Calculated properties

Al2Ti (space group I41/amd), ε_biax = +1% in the (001) plane by vdW-DF2 -> density of electronic states g(E) within roughly 0.4 eV on either side of the Fermi level 0.466 states/eV per atom
In3AgLa2 (space group P3m1), neutral lanthanum vacancy defect (site 2 of 2), supercell size: 36 atoms by r2SCAN -> density of electronic states g(E) within roughly 0.4 eV on either side of the Fermi level 0.509 states/eV per atom